Simulation summary

We ran r²SCAN on Sc3MgIn4 in I4/mmm and found that its unit-cell volume (Z = 2) is 353.9 Å³ and its volume per atom is 22.12 Å³.
We ran r2SCAN+U+rVV10 on Ni$_{7}$PtGa$_{16}$S$_{32}$ in C2/m and found that its unit-cell volume (112 atoms) is 2205 Å³.
When Ga$_{3}$AlPSb$_{3}$ in P3m1 is calculated with SevenNet-l3i5 (machine-learned potential), the unit-cell volume is 218.7 Å³, the number of formula units Z is 1 and the volume per atom is 27.33 Å³.
When Ca$_{2}$MgAl$_{6}$C$_{6}$ in P$\bar{3}$1m is calculated with GGA-PBEsol, the unit-cell volume is 186.5 Å³, the number of formula units Z is 1 and the volume per atom is 12.44 Å³.
When Ni$_{4}$Ga$_{3}$Ge$_{4}$ in R3m is calculated with r²SCAN, the unit-cell volume (hexagonal axes, Z = 3) is 477.2 Å³ and the volume per atom is 14.46 Å³.
When W$_{3}$Si$_{2}$O$_{12}$ in C2/c is calculated with r2SCAN+U, the unit-cell volume is 1076 Å³ and the number of atoms in the cell is 68.
When CrP$_{2}$ in P6$_{3}$/mmc is calculated with r²SCAN, the unit-cell volume is 86.53 Å³ and the number of atoms in the cell is 6.
We ran r²SCAN on WSi$_{8}$ in I4/mmm and found that its unit-cell volume is 244.8 Å³ and its number of atoms in the cell is 18.
When Li2CuVSe2S2 in Cmm2 is calculated with r²SCAN, the unit-cell volume (Z = 2) is 365.6 Å³.
When MnP-type NiSi in Pnma is calculated with GFN1-xTB (tight binding) (remark: doubtful: it relaxed to a cell whose proportions differ from the given one's by over 8%), the unit-cell volume (Z = 4) is 111.3 Å³.
We ran GGA-PBEsol on ScBi$_{3}$O$_{4}$Se$_{2}$ in Amm2 and found that its unit-cell volume (Z = 2) is 348.3 Å³.
When Sc$_{2}$AsS in C2/m is calculated with GGA-PBEsol, the unit-cell volume is 147.5 Å³ and the number of atoms in the cell is 8.